{"compound": "Ti3Zn4", "space_group": "R-3", "method": "DFT (r2SCAN)", "mean Bader atomic volume of titanium [Å3]": 12.0, "mean Bader atomic volume of zinc [Å3]": 17.4}
{"compound": "MnFeGe2", "space_group": "P4/mmm", "system": "P4/mmm order with 33% unlike pairs", "method": "RPA@PBEsol", "remark": "doubtful: it includes the strain energy of another functional's geometry", "total energy minus that of the P4/mmm configuration in which 67% of pairs are unlike [meV atom⁻¹]": -7.758}
{"compound": "SnY4S2", "space_group": "Cmcm", "method": "r2SCAN+rVV10", "imaginary part of the interband dielectric function at 3 eV": 9.0, "imaginary part of the interband dielectric function at 5 eV": 6.3}
{"compound": "C12H21NO3S", "space_group": "P21", "method": "r2SCAN+rVV10", "energy spacing of the two uppermost valence bands [eV]": 0.00}
{"compound": "Na2PO2N", "space_group": "Cmc21", "method": "DFT (r2SCAN)", "E_above_hull [meV atom⁻¹]": 0.0, "cohesive energy of the solid [eV atom⁻¹]": 4.53, "calculated density [g cm⁻³]": 2.73}
{"compound": "beta-Ga2O3", "space_group": "C2/m", "system": "S_O–Zr_Ga pair", "method": "hybrid DFT (HSE06)", "remark": "S_O–Zr_Ga(+5) may not be converged; the host may rearrange around S_O–Zr_Ga(+5)", "(+3/+5) thermodynamic transition level above the valence band edge [eV]": 0.98, "(+3/+5) thermodynamic transition level below the conduction band edge [eV]": 3.21}
{"compound": "TiNbCr2N4", "space_group": "Pmm2", "system": "at 4.5 GPa", "method": "DFT (r2SCAN)", "cell length a [Å]": 3.000, "lattice parameter b [Å]": 4.248, "lattice constant c [Å]": 5.929, "calculated density [g cm⁻³]": 6.610, "⟨dNN⟩ [Å]": 2.077, "average Nb-site bond length (6 nearest neighbors) [Å]": 2.152}
{"compound": "Ga2NiMgCa", "space_group": "P4/mmm", "method": "PET-OMat-S (machine-learned potential)", "shear modulus (VRH average) [GPa]": 25.48, "aggregate Young's modulus Y (VRH) [GPa]": 66.51, "elastic stiffness c11 [GPa]": 154.5, "elastic stiffness c12 [GPa]": 24.76, "elastic stiffness c13 [GPa]": 6.65, "elastic stiffness c33 [GPa]": 131.4}